{"compound": "monoclinic Li₃UO₄", "space_group": "P2/c, no. 13", "method": "r²SCAN", "remark": "another spin order may be lower", "total magnetic moment [μB/formula unit]": 1.00}
{"compound": "trigonal lanthanum orthotellurate", "space_group": "P-3m1, no. 164", "method": "GGA-PBE", "total magnetic moment [μB/formula unit]": 0.00}
{"compound": "orthorhombic Mg₂Pd₂H", "space_group": "Cmce, no. 64", "method": "GGA-PBEsol", "total magnetic moment [μB/formula unit]": 0.00}
{"compound": "orthorhombic TiCrSi₄C₆", "space_group": "Pmm2, no. 25", "method": "r²SCAN+SOC", "remark": "another spin order may be lower", "total magnetic moment [μB/formula unit]": 1.99}
{"compound": "trigonal VSSe", "space_group": "P3m1, no. 156", "method": "r²SCAN+rVV10", "remark": "doubtful", "total magnetic moment [μB/formula unit]": 0.90}
{"compound": "orthorhombic Bi₃GeVMoO₁₂", "space_group": "Fdd2, no. 43", "method": "r²SCAN", "total magnetic moment [μB/formula unit]": 0.00}
{"compound": "tetragonal Nb₅Mo", "space_group": "P4/mmm, no. 123", "method": "r²SCAN", "total magnetic moment [μB/formula unit]": 0.00}
{"compound": "tetragonal PaHf", "space_group": "P4/mmm, no. 123", "method": "r²SCAN", "total magnetic moment [μB/formula unit]": 0.00}
{"compound": "monoclinic SrCaZr₂O₆", "space_group": "P2₁/m, no. 11", "method": "r²SCAN", "total magnetic moment [μB/formula unit]": 0.00}
{"compound": "tetragonal NaCaAs", "space_group": "P4/nmm, no. 129", "method": "GGA-PBE", "total magnetic moment [μB/formula unit]": 0.00}
{"compound": "alpha-titanium silicocarbide", "method": "GGA-PBE", "total magnetic moment [μB/formula unit]": 0.00}
{"compound": "BaAgScSe3", "space_group": "Cmcm", "method": "r²SCAN", "total magnetic moment [μB/formula unit]": 0.00}
{"compound": "rhombohedral Sc₂PbS", "space_group": "R-3m, no. 166", "method": "r²SCAN", "total magnetic moment [μB/formula unit]": 0.00}
{"compound": "trigonal SiCO₄", "space_group": "P-3m1, no. 164", "method": "r²SCAN+rVV10", "total magnetic moment [μB/formula unit]": 0.00}
{"compound": "monoclinic SrMn₂Ge", "space_group": "C2/m, no. 12", "method": "r²SCAN", "total magnetic moment [μB/formula unit]": 0.00}
{"compound": "tetragonal FeBi", "space_group": "P4/nmm, no. 129", "method": "r²SCAN+rVV10", "total magnetic moment [μB/formula unit]": 0.00}
{"compound": "monoclinic Cs₂(NH₂)F", "space_group": "Cm, no. 8", "method": "r²SCAN+rVV10", "total magnetic moment [μB/formula unit]": 0.00}
{"compound": "monoclinic Zn₄Sn₃O₁₀", "space_group": "C2/m, no. 12", "method": "r²SCAN", "total magnetic moment [μB/formula unit]": 0.00}
{"compound": "LaIrPtSi", "space_group": "Cmcm", "method": "r²SCAN", "total magnetic moment [μB/formula unit]": 0.00}
{"compound": "monoclinic monocalcium gallate", "space_group": "P2/m, no. 10", "method": "r²SCAN", "total magnetic moment [μB/formula unit]": 0.00}
{"compound": "orthorhombic Pd₅AuSn₂", "space_group": "Immm, no. 71", "method": "r²SCAN", "total magnetic moment [μB/formula unit]": 0.00}
{"compound": "Hf2Ge", "space_group": "I4/mcm", "method": "r²SCAN", "total magnetic moment [μB/formula unit]": 0.00}
{"compound": "NaTbS2", "space_group": "R-3m", "method": "HISS", "remark": "other calculations of this phase find no net moment", "total magnetic moment [μB/formula unit]": 6.0}
{"compound": "hexagonal Au₂GaSn", "space_group": "P-6m2, no. 187", "method": "r²SCAN", "total magnetic moment [μB/formula unit]": 0.00}